First-principles data

SrYMg6 (Amm2)
functional: r2SCAN meta-GGA
second-order elastic constant C11: 76.1 GPa
second-order elastic constant C12: 20.8 GPa
second-order elastic constant C13: 14.2 GPa
second-order elastic constant C22: 38.5 GPa
second-order elastic constant C23: 38.2 GPa
second-order elastic constant C33: 49.7 GPa

Ba2WO5 (Pnma)
functional: r2SCAN meta-GGA
second-order elastic constant C44: 47.3 GPa
second-order elastic constant C55: 49.9 GPa
second-order elastic constant C66: 40.2 GPa

Ba₅Nb₅O₁₄ (P2/m)
functional: r2SCAN meta-GGA
second-order elastic constant C46: 4.6 GPa

InIr₂O₆ (P2₁/m)
functional: r2SCAN meta-GGA
second-order elastic constant C11: 215 GPa
second-order elastic constant C12: 154 GPa
second-order elastic constant C13: 143 GPa
second-order elastic constant C22: 331 GPa
second-order elastic constant C23: 179 GPa
second-order elastic constant C33: 331 GPa